First-principles data

| Compound | Symmetry | System | Theory | Remark | Result |
|---|---|---|---|---|---|
| tetragonal Ga4Sb3As | I-42m, no. 121 | temp. 600 K | r2SCAN+rVV10 | - | lattice thermal conductivity 9.7 W/(m K); isotopically pure lattice thermal conductivity 9.8 W/(m K); lattice thermal conductivity in 100 nm grains 4.8 W/(m K); lattice thermal diffusivity 6.4 mm²/s; isochoric heat capacity 1.52 MJ/(m³ K); heat capacity weighted anharmonic linewidth percent of frequency 1.3 |
| tetragonal Ni2C | I4/mcm, no. 140 | under an applied pressure of 8 GPa | CHGNet 0.3.0 (machine-learned potential) | without LO-TO splitting | highest zone-center phonon frequency 463 cm⁻¹ |
| Bi3NbO7 | C2221 | interstitial Na | r2SCAN, against HSE06's band edges | - | defect's donor level, below the conduction-band bottom 0.06 eV; defect's deepest level, from the nearer band edge 0.06 eV |
| monoclinic NbHfSi4C6 | Cm, no. 8 | - | DFT (PBEsol) | without LO-TO splitting | highest zone-center phonon frequency 787 cm⁻¹ |
| wurtzite InN | P63mc | - | HSE06 with spin–orbit coupling | - | hole mass in the heaviest direction 1.6 m_e; hole density of states mass 2.1 m_e; effective density of valence states at 300 K 7.4e+19 per cm³ |
| triclinic Sn2AcRbBr8 | P-1, no. 2 | - | r2SCAN+rVV10 | - | nearest neighbours (Sn–Br) 2.69 Å; nearest neighbours (Ac–Br) 3.01 Å; nearest neighbours (Rb–Br) 3.31 Å |
| monoclinic Y2NBr3 | C2/m, no. 12 | - | r2SCAN+rVV10 | - | hole mass (along b) 1.0 m_e |
| cubic TaCu3Te4 | P-43m, no. 215 | - | r2SCAN+rVV10 | - | volume 25.7 Å³ per atom |
| P63/mmc Nb2AlC(0001) on Pmc21 AlGaN2(100) [wurtzite (11-20)] | - | - | r2SCAN+rVV10 | this method failed a lab check: work of separation | work of separation 3.31 J/m² |
| tetragonal Ga2InGe2 | I4/mmm, no. 139 | - | r2SCAN meta-GGA | - | mean Bader charge (In) 0.44 e; mean Bader charge (Ga) 0.20 e; mean Bader charge (Ge) -0.42 e |
| BaSiF6 | Fm-3m | - | HSE06+BSE | - | binding energy of the lowest direct exciton 2.042 eV; refractive index at 589 nm with excitons 1.384 |
| (110)-oriented spinel In2MgS4 surface | - | top layer a half layer of S, then a half layer of In, a half layer of S and MgInS2, from the bulk band edges | HSE06 hybrid DFT | - | surface electron affinity 4.48 eV |